Calculated properties

crystal  symmetry  system  theory  result
rhombohedral LuIrF6  #148  -  r2SCAN+rVV10  mass density 7.31 g/cm³; signed distance to the hull of all other phases (positive above) 82 meV/atom; cohesion energy 5.10 eV/atom
antifluorite Li2Te  -  +1.2% uniaxial strain along [111]  PBEsol  Poisson's ratio (Hill) 0.215; longitudinal sound velocity vl (polycrystalline) 3.839 km s⁻¹; transverse acoustic velocity vT in polycrystalline form 2.314 km s⁻¹; ΘD (elastic) 269.8 K
orthorhombic CsFeO2  #19  -  r2SCAN+U  mass density 4.91 g/cm³
hcp Hf  P63/mmc  +1% biaxial strain in the (0001) plane  PBEsol  DOS within ~0.2 eV of EF 0.782 states/eV per atom; mean Fermi speed 4.023 10⁵ m/s; isotropically averaged Drude plasma energy 4.298 eV; ab-plane unscreened plasma frequency 4.268 eV; ħω_p,c 4.357 eV; orientation-averaged ρλ product 13.28 10⁻¹⁶ Ω m²